{"compound": "La4C2Br5", "space_group": "Immm", "method": "r²SCAN+rVV10", "energy above hull [meV/atom]": 0.0, "cohesive energy [eV/atom]": 5.31, "states at Fermi level [per eV per atom]": 0.18, "unenhanced Sommerfeld coefficient [mJ/(mol K²)]": 4.6, "density [g/cm³]": 5.43}
{"compound": "AuPdBa5", "space_group": "C2/c", "method": "r²SCAN", "energy above hull [meV/atom]": 81, "cohesive energy [eV/atom]": 2.89, "states at Fermi level [per eV per atom]": 0.53, "unenhanced Sommerfeld coefficient [mJ/(mol K²)]": 8.75, "density [g/cm³]": 4.64, "formation energy with spin-orbit coupling [eV/atom]": -0.359}
{"compound": "IrNb3", "space_group": "Pm-3n", "method": "r²SCAN", "isochoric heat capacity (50 K) [J/(mol K)]": 26.0, "isochoric heat capacity (100 K) [J/(mol K)]": 63.6, "isochoric heat capacity (200 K) [J/(mol K)]": 88.0, "isochoric heat capacity (298 K) [J/(mol K)]": 94.0, "isochoric heat capacity (600 K) [J/(mol K)]": 98.4, "isochoric heat capacity (1000 K) [J/(mol K)]": 99.2}
{"compound": "Mn7CuLa8O24", "space_group": "Pm-3m", "method": "r²SCAN+U", "energy above hull [meV/atom]": 41, "states at Fermi level [per eV per atom]": 0.08, "unenhanced Sommerfeld coefficient [mJ/(mol K²)]": 7.6, "density [g/cm³]": 6.83}
{"compound": "HfPu2Rb3Te6", "space_group": "C2/m", "method": "r²SCAN+rVV10", "energy above hull [meV/atom]": 6, "cohesive energy [eV/atom]": 3.96, "states at Fermi level [per eV per atom]": 0.70, "unenhanced Sommerfeld coefficient [mJ/(mol K²)]": 19.7, "density [g/cm³]": 6.35, "formation energy with spin-orbit coupling [eV/atom]": -1.296}
{"compound": "Ti2AgAu5", "space_group": "Cmmm", "method": "PBEsol+DMFT", "electronic heat capacity coefficient γ [mJ/(mol K²)]": 21.904}
{"compound": "BaHfSi3O9", "space_group": "P-6c2", "method": "r²SCAN", "isochoric heat capacity (50 K) [J/(mol K)]": 42, "isochoric heat capacity (100 K) [J/(mol K)]": 99, "isochoric heat capacity (200 K) [J/(mol K)]": 181, "isochoric heat capacity (298 K) [J/(mol K)]": 231, "isochoric heat capacity (600 K) [J/(mol K)]": 304, "isochoric heat capacity (1000 K) [J/(mol K)]": 330}
{"compound": "Sc2GeP", "space_group": "Cmcm", "method": "r²SCAN", "energy above hull [meV/atom]": 5, "cohesive energy [eV/atom]": 5.12, "states at Fermi level [per eV per atom]": 0.32, "unenhanced Sommerfeld coefficient [mJ/(mol K²)]": 3.00, "density [g/cm³]": 4.22}